formula	space group	functional	computed onset above band gap [eV]	onset of direct absorption at 10 per μm [eV]	direct absorption at 589 nm [per μm]	efficiency of an ideal solar cell 0.5 μm thick by direct absorption [%]
Tl₂VBrCl₅	Imm2, orthorhombic	r2SCAN+U+rVV10 shifted to the HSE06 gap	0.60	2.49	0.40	13.5
PaAmO₄	P4/mmm, tetragonal	r2SCAN shifted to the HSE06 gap	0.47	3.07	0.00	6.2
bismuth copper oxysulfide	C222₁, orthorhombic	r2SCAN shifted to the HSE06 gap	0.40	3.05	0.85	16.5
K₂TlUCl₈	P2/m, monoclinic	r2SCAN+U shifted to the HSE06 gap	0.11	2.41	2.8	24.2
W₃MoTe₈	P6̄m2, hexagonal	r2SCAN shifted to the HSE06 gap + SOC	0.19	1.68	26	26.5
Sr₄Cu₂O₇	P2₁/c, monoclinic	r2SCAN shifted to the HSE06 gap	0.14	2.37	0.00	15.0
Rb₆MnS₄	P6₃mc, hexagonal	r2SCAN+rVV10 shifted to the HSE06 gap	0.10	4.11	0.00	11.1
LaSiP₃	P2₁/c, monoclinic	r2SCAN shifted to the HSE06 gap	0.43	2.32	6.7	20.7
Cs₃KCr₂Br₉	P3̄m1, trigonal	r2SCAN+U+rVV10 shifted to the HSE06 gap	0.02	0.61	2.7	11.8
Ba₄YMo₃O₁₂	Immm, orthorhombic	r2SCAN+U shifted to the HSE06 gap	0.19	1.52	16	23.3
BaMoAsO₆	P312, trigonal	r2SCAN+U shifted to the HSE06 gap	0.21	3.48	0.00	10.7
Sn₂Se₃S	Pmn2₁, orthorhombic	r2SCAN+rVV10 shifted to the HSE06 gap	0.68	2.33	3.8	16.3
CsAuThSe₃	Cmcm, orthorhombic	r2SCAN+rVV10 shifted to the HSE06 gap	0.23	3.16	0.00	9.6
Tl₂Ag₂ZrS₄	C2/m, monoclinic	r2SCAN shifted to the HSE06 gap	0.16	2.53	2.1	25.3
RaVSe3	Cmc21	r2SCAN+rVV10 shifted to the HSE06 gap	0.21	0.75	27	6.4
SrMg₂As₂	P3̄m1, trigonal	r2SCAN+rVV10 shifted to the HSE06 gap	0.48	2.86	0.00	10.4
Na2AgNbS4	I-42m	r2SCAN shifted to the HSE06 gap	0.19	2.64	0.00	13.2
FeIn₂TeSe₃	P1, triclinic	r2SCAN+rVV10 shifted to the HSE06 gap	0.01	2.82	3.2	22.2
MnSbPoO₆	Cc, monoclinic	r2SCAN+U shifted to the HSE06 gap	0.14	2.86	0.00	7.3
PbBiCu4FeS6	Pmc21	r2SCAN shifted to the HSE06 gap	0.14	1.80	19	28.2
Ca2LaPaN4	P2/m	r2SCAN shifted to the HSE06 gap	0.30	2.91	0.00	13.4
BaSnS₂	P2₁/c, monoclinic	r2SCAN+rVV10 shifted to the HSE06 gap	0.22	2.87	0.00	9.7
TeSe	P2₁2₁2₁, orthorhombic	r2SCAN+rVV10 shifted to the HSE06 gap	0.29	1.75	21	24.0
Ac2GeCl2	P-3m1	r2SCAN+rVV10 shifted to the HSE06 gap	0.08	1.34	22	30.0